Simulation summary

compound & space group & method & remark & result \\
\hline
PbZr$_3$O$_7$ & P2$_1$/m & DFT (r2SCAN) & - & mass per unit volume 6.03 g/cc \\
Sc$_2$Zr$_2$N$_3$ & C2/m & DFT (r2SCAN) & - & mass per unit volume 5.51 g/cc; energy relative to competing phases 77 meV per atom; atomization energy per atom 6.60 eV/atom; DOS(E$_F$) 0.33 per eV per atom \\
ScSbS$_3$ & P2$_1$/m & r2SCAN+rVV10 & - & mass per unit volume 3.44 g/cc; atomization energy per atom 4.48 eV/atom \\
Fe$_{77}$B$_{13}$Co$_{10}$ metallic glass & - & DFT (r2SCAN) & a learned potential made the glass & mass density ρ$_m$ 7.554 g/cc; average atomic coordination 12.425; bond length averaged over all bonds 2.511 angstrom; formation energy per atom (E$_{form}$) 0.060 eV/atom \\